Simulation summary

When Mg2FeH5 in I4/mmm, tetragonal is calculated with r2SCAN, the unit cell volume is 249.3 Å³ and the number of formula units Z is 4.
When ZnCdGe2As4 in I-4 is calculated with PET-OMat-S (machine-learned potential), the unit cell volume is 399.4 Å³ and the number of atoms in the cell is 16.
When Cs2P4O11 in C2, monoclinic is calculated with r2SCAN, the unit cell volume (Z = 2) is 624.2 Å³.
We ran PBEsol on MgLaNi2P2 in P-3m1, trigonal and found that its unit cell volume is 93.48 Å³ and its number of atoms in the cell is 6.
When CaAl2HfO6 in R32, rhombohedral is calculated with r2SCAN+rVV10, the volume of the unit cell (hexagonal axes) is 291.0 Å³ and the number of atoms in the cell is 30.
When TiO2 (titanium(IV) oxide) in C222_1, orthorhombic is calculated with rigid-ion Morse (force field), the unit cell volume (24 atoms) is 558.6 Å³.
When PtPdV6Si4 in Pm, monoclinic is calculated with PBEsol, the unit cell volume (Z = 1) is 157.9 Å³.
When RhPd8Cu2 in C2/m is calculated with r2SCAN, the cell volume V is 314.4 Å³ and the number of formula units Z is 2.
When Ti3VO8 in P6_3mc, hexagonal is calculated with CHGNet 0.3.0 (machine-learned potential), the conventional cell volume is 276.4 Å³, the number of atoms in the cell is 24 and the volume per atom is 11.52 Å³.
When K4AgCu3F12 in Im-3m, cubic is calculated with r2SCAN, the unit cell volume (Z = 2) is 556.0 Å³ and the volume per atom is 13.90 Å³.
When Pd(IO3)2 (palladium(II) iodate) in Pbca, orthorhombic is calculated with revPBE+D3, the volume of the unit cell is 533.9 Å³ and the number of atoms in the cell is 36.
When Cr3MoRu2 in R-3m, rhombohedral is calculated with PBEsol, the unit cell volume (hexagonal axes) is 229.4 Å³, the number of formula units Z is 3 and the volume per atom is 12.74 Å³.